First-principles data

r²SCAN run on tetragonal perovskite strontium zirconium oxide finished: magnetic moment per formula unit = 0.00 μB
r²SCAN run on Hf7Si in P-6m2 finished: total spin moment per formula unit = 0.00 μB
r²SCAN run on Cs3Na2Al3TiF18 in Cm finished: magnetic moment = 0.00 μB/formula unit
r²SCAN run on Ag2Zn2O5 in P2_1/c finished: magnetic moment = 0.00 μB per formula unit
r²SCAN run on Ni2IrGa in F-43m finished: magnetic moment = 1.2 μB per formula unit
HSE run on Sc3HfCu2 in P4mm finished: total magnetic moment = 1.24 μB/formula unit
GGA-PBE run on HfCrN2 in P-6m2 (remark: another spin order may be lower) finished: magnetic moment = 1.92 μB per formula unit
GGA-PBEsol run on MgErCu2 in Fm-3m (remark: not the ground state) finished: magnetic moment per formula unit = 2.60 μB
r²SCAN run on tetragonal indium(II) telluride finished: net moment per formula unit = 0.00 μB
GGA-PBEsol run on RhCoNiAl3 in P4mm finished: total spin moment = 0.45 μB per formula unit
r²SCAN run on KBr2Cl in P2_13 finished: net moment = 0.00 μB/formula unit
r²SCAN run on Na7VO6 in P2_13 finished: net moment per formula unit = 0.00 μB
r²SCAN run on Sc2Ni4Ga3 in Cmce finished: total spin moment = 0.00 μB per formula unit
r2SCAN+rVV10 run on CrAsS3 in P-1 (remark: the magnetic order is undecided) finished: total spin moment per formula unit = 3.0 μB
r²SCAN run on FeInO2F2 in I4_1md finished: magnetic moment per formula unit = 0.00 μB
r²SCAN run on Pd2AuGaO5 in P2/m finished: magnetic moment per formula unit = 0.00 μB